SnRbCsF6 [No. 156] was studied in DFT (LDA), where its conventional cell volume equals 142.6 Å³ and its number of formula units Z equals 1.
InLiBr4 [No. 12] was studied in r²SCAN+rVV10, where its conventional cell volume (Z = 2) equals 326.6 Å³.